Within DFT-r2SCAN, Ba$_{2}$BiO$_{6}$Pb (C2/m) is found to have a volume of the unit cell (20 atoms) of 323.7 Å³. Within DFT (LDA), S$_{2}$SnZn (P-6m2) is found to have a volume of the unit cell of 201.5 Å³ and a number of formula units Z of 2. BeMgS$_{2}$ (P-4m2) was studied in DFT-r2SCAN, where its volume of the unit cell equals 73.16 Å³, its number of formula units Z equals 1 and its volume per atom equals 18.29 Å³. Within r²SCANh, NaSr23MnW7N32 (Cm) is found to have a volume of the unit cell of 2419 Å³ and a number of atoms in the cell of 128. Within PET-OMat-S (machine-learned potential), Co$_{3}$W (P-6m2) is found to have a volume of the unit cell (Z = 1) of 49.40 Å³. Within DFT-r2SCAN, KMoO$_{4}$Rb (C2/m) is found to have a volume of the unit cell (28 atoms) of 535.9 Å³ and a volume per atom of 19.14 Å³. MoS$_{4}$Sn (P2/m) was studied in rVV10, where its volume of the unit cell (6 atoms) equals 129.2 Å³ and its volume per atom equals 21.53 Å³. B2 CaSe was studied in WC, where its volume of the unit cell equals 46.64 Å³ and its number of atoms in the cell equals 2. PbSe (P6$_{3}$mc) was studied in DFT (LDA), where its volume of the unit cell equals 231.8 Å³, its number of formula units Z equals 4 and its volume per atom equals 28.98 Å³. Within r²SCAN+rVV10, Ag$_{12}$Cu$_{10}$I$_{32}$Li$_{12}$Se$_{3}$ (P2) is found to have a volume of the unit cell of 2220 Å³ and a number of formula units Z of 1. Within DFT-r2SCAN, Ni$_{5}$Pd$_{2}$Pt$_{2}$ (C2/m) is found to have a volume of the unit cell (Z = 2) of 229.5 Å³. Ag$_{2}$InNi$_{3}$ (C2) was studied in DFT-r2SCAN, where its volume of the unit cell (Z = 2) equals 171.1 Å³. Within DFT-r2SCAN, Al$_{2}$Ge$_{2}$Mg (P-3m1) is found to have a volume of the unit cell (Z = 1) of 97.95 Å³ and a volume per atom of 19.59 Å³. MgN$_{2}$Sn (P3m1) was studied in revPBE, where its volume of the unit cell equals 59.06 Å³ and its number of formula units Z equals 1. ordered Hf$_{0.25}$Zr$_{0.5}$Ti$_{0.25}$O$_{2}$ (I-42m) was studied in DFT-HSE06, where its volume of the unit cell (24 atoms) equals 262.5 Å³ and its volume per atom equals 10.94 Å³. Cu2Ag8In (C2/m) was studied in DFT-r2SCAN, where its volume of the unit cell equals 366.7 Å³ and its number of formula units Z equals 2. CuNi$_{3}$O$_{6}$ (R3) was studied in DFT-r2SCAN, where its volume of the unit cell (hexagonal axes, Z = 3) equals 270.6 Å³. Within DFT-PBEsol, Rh$_{2}$TaV (P4/mmm) is found to have a volume of the unit cell of 57.10 Å³ and a number of atoms in the cell of 4. Ga2AlN3 (Cmc21) was studied in r²SCAN+rVV10, where its volume of the unit cell equals 264.2 Å³, its number of formula units Z equals 4 and its volume per atom equals 11.01 Å³. Within DFT-r2SCAN, CuRh$_{2}$Zn (I-4m2) is found to have a volume of the unit cell (8 atoms) of 105.5 Å³ and a volume per atom of 13.18 Å³. Within r²SCAN+rVV10, Br$_{2}$CuRb (P4$_{2}$/m) is found to have a volume of the unit cell of 313.6 Å³, a number of formula units Z of 2 and a volume per atom of 39.20 Å³. Within DFT-r2SCAN, AlCaGaS$_{4}$ (P4/nbm) is found to have a volume of the unit cell of 309.5 Å³, a number of formula units Z of 2 and a volume per atom of 22.11 Å³. Within DFT-r2SCAN, LiRhSi2O6 (C2/c) is found to have a volume of the unit cell of 417.2 Å³ and a number of atoms in the cell of 40. Within PET-MAD-S 1.6 (machine-learned potential), AuBiCuSn (P3m1) is found to have a volume of the unit cell (4 atoms) of 88.35 Å³.